PBEsol+DMFT gives Pd₃Sn (P6₃/mmc) an electronic heat capacity coefficient γ of 3.276 mJ/(mol K²).